Calculated properties

At the r2SCAN meta-GGA level, CuBiO2 (Pma2, #28) shows a unit cell volume of 132.6 Å³ and a number of formula units Z of 2.

According to r2SCAN+rVV10, Cs2S2O5 (P2_1/m, #11) has a unit cell volume (Z = 2) of 352.8 Å³ and a volume per atom of 19.60 Å³.

At the BEEF-vdW level, HfZrVNi (P4mm) (remark: doubtful) shows a volume of the conventional unit cell (4 atoms) of 68.80 Å³ and a volume per atom of 17.20 Å³.

At the PET-MAD-S 1.6 (machine-learned potential) level, gamma-LiBO2 shows a unit cell volume of 114.0 Å³ and a number of formula units Z of 4.

According to DFT (PBE), HfTi2V2N5 (R3m, #160) has a conventional cell volume (hexagonal axes, Z = 3) of 290.6 Å³ and a volume per atom of 9.686 Å³.

According to HISS+SOC, Au2GeSb (R3m, #160) has a unit cell volume (hexagonal axes) of 257.9 Å³ and a number of formula units Z of 3.

At the DFT-LDA level, TiHf4 (R-3m, #166) (remark: doubtful) shows a volume of the unit cell (hexagonal axes, 15 atoms) of 293.4 Å³.

According to r2SCAN meta-GGA, RbNaTiGeO5 (Aem2, #39) has a volume of the conventional unit cell of 532.1 Å³ and a number of atoms in the cell of 36.

At the r2SCAN meta-GGA level, TiMoP (P-62m, #189) shows a volume of the conventional unit cell of 128.5 Å³, a number of formula units Z of 3 and a volume per atom of 14.28 Å³.

At the r2SCAN meta-GGA level, SrCa3Pt8 (R3m) shows a conventional cell volume (hexagonal axes, 36 atoms) of 683.6 Å³.

At the MACE-MPA-0 (machine-learned potential) level, Ir5CoAl4 (P4/mmm, #123) shows a cell volume (10 atoms) of 135.2 Å³.

According to DFT-LDA, BaMnSb2 (P4/nmm, #129) has a unit cell volume (Z = 2) of 220.8 Å³.

According to r2SCAN meta-GGA, Mn2TiO6 (C2/m) has a cell volume (18 atoms) of 182.5 Å³ and a volume per atom of 10.14 Å³.

According to DFT (PBEsol), Pd7Hg (Fm-3m, #225) has a cell volume V (Z = 4) of 484.2 Å³.

At the HSE06 hybrid DFT level, K2NaTiOF5 (I4mm, #107) shows a unit-cell volume of 294.6 Å³ and a number of formula units Z of 2.

At the DFT (PBE) level, ZrSe2 (Fm-3m, #225) shows a unit cell volume (12 atoms) of 286.9 Å³.

According to r2SCAN meta-GGA, LaPdAs (P63/mmc) has a unit cell volume (6 atoms) of 134.7 Å³.

According to EAM (force field), TiTa2W (C2, #5) has a volume of the unit cell (Z = 2) of 138.5 Å³.

At the r2SCAN meta-GGA level, HfCr4C5 (P6_3/mmc, #194) shows a unit cell volume (Z = 2) of 181.6 Å³.

According to MACE-MPA-0 (machine-learned potential), Rh3Cu6In2Sn (C2/m, #12) has a conventional cell volume (Z = 2) of 351.6 Å³.

At the DFT (PBEsol) level, In3Al4As4Sb3 (R3m) shows a unit-cell volume (hexagonal axes) of 1168 Å³, a number of atoms in the cell of 42 and a volume per atom of 27.80 Å³.

At the PET-OMat-S+D3(BJ) (machine-learned potential) level, CaH2 (Fm-3m, #225) shows a cell volume of 153.7 Å³ and a number of atoms in the cell of 12.

According to r2SCAN meta-GGA, KTlHfTiTe4 (P2/m, #10) has a volume of the unit cell (8 atoms) of 249.1 Å³.

According to DFT (PBE), CuGaSe2 (P-4m2, #115) has a unit cell volume of 93.46 Å³, a number of formula units Z of 1 and a volume per atom of 23.36 Å³.

According to MACE-MPA-0 (machine-learned potential), Bi2O3 (P31c, #159) has a unit-cell volume of 341.7 Å³ and a number of formula units Z of 4.

At the DFT (PBE) level, D022-TiGa3 shows a unit cell volume (8 atoms) of 127.4 Å³ and a volume per atom of 15.93 Å³.

At the r2SCAN meta-GGA level, LiAlVO3 (C2/m, #12) shows a conventional cell volume of 204.7 Å³, a number of atoms in the cell of 24 and a volume per atom of 8.530 Å³.

At the HSE06 hybrid DFT level, Pb2SeTe (Imma) shows a conventional cell volume (32 atoms) of 1023 Å³.

According to r2SCAN meta-GGA, TiV5Co5Ir (Cm) has a volume of the conventional unit cell of 302.1 Å³, a number of formula units Z of 2 and a volume per atom of 12.59 Å³.

At the HSE06 hybrid DFT level, Ca7AuV8O16 (C2/m, #12) shows a volume of the conventional unit cell (Z = 2) of 753.3 Å³.

At the DFT (PBEsol) level, ZrAuGa (F-43m, #216) shows a unit cell volume of 241.1 Å³ and a number of atoms in the cell of 12.

According to r2SCAN+U+rVV10, CaV2O5 (Cmcm, #63) has a unit-cell volume (32 atoms) of 456.3 Å³ and a volume per atom of 14.26 Å³.